Zr2ScSb [I-4]
functional: r2SCAN
bulk elastic modulus: 93 GPa